With MN15-L, we obtain for Li4CdN2 in C2/m (+1.2% biaxial strain in the (0001) plane) (remark: doubtful) an extinction coefficient at 589 nm of 0.384.